Task: estimate the dielectric-dependent PBE0 result for a gallium nitride channel with a Hf0.6Al0.4O1.8 dielectric (remark: a learned potential made the glass).
Answer: computed energy gap of the insulator 6.585 eV

Task: estimate the dielectric-dependent PBE0 result for amorphous Si0.9Zr0.1O1.22N0.52 on 4H-SiC (remark: a learned potential made the glass).
Answer: computed energy gap of the insulator 6.693 eV

Task: estimate the dielectric-dependent PBE0 result for amorphous HfO2 on Ge (remark: a learned potential made the glass; this method failed its lab check).
Answer: computed energy gap of the insulator 6.232 eV